Computed values

We ran r2SCAN on La3RuSn2 in Pnma and found that its energy above hull is 27 meV/atom, its cohesive energy is 4.83 eV/atom, its states at Fermi level is 0.69 per eV per atom, its unenhanced Sommerfeld coefficient is 9.78 mJ/(mol K²), its density is 6.91 g/cm³ and its formation energy with spin-orbit coupling is -0.733 eV/atom.
When Ta4GaSiC2 in P-6m2 is calculated with r2SCAN, the energy above hull is 57 meV/atom, the cohesive energy is 7.39 eV/atom, the states at Fermi level is 0.32 per eV per atom, the unenhanced Sommerfeld coefficient is 6.08 mJ/(mol K²), the density is 12.59 g/cm³ and the formation energy with spin-orbit coupling is -0.569 eV/atom.
We ran r2SCAN on Ir2CuB in Cmcm and found that its energy above hull is 24 meV/atom, its cohesive energy is 6.22 eV/atom, its states at Fermi level is 0.61 per eV per atom, its unenhanced Sommerfeld coefficient is 5.72 mJ/(mol K²), its density is 16.13 g/cm³ and its formation energy with spin-orbit coupling is -0.124 eV/atom.
Measurements on In2Te (phase not stated) find a density of 6.47 g/cm³ and a formation enthalpy of -19 kcal/mol (298 K). We ran r2SCAN+rVV10 on In2Te in P-3m1 and found that its energy above hull is 24 meV/atom, its cohesive energy is 2.87 eV/atom, its states at Fermi level is 0.32 per eV per atom, its unenhanced Sommerfeld coefficient is 2.25 mJ/(mol K²), its density is 6.56 g/cm³ and its formation energy with spin-orbit coupling is -0.263 eV/atom.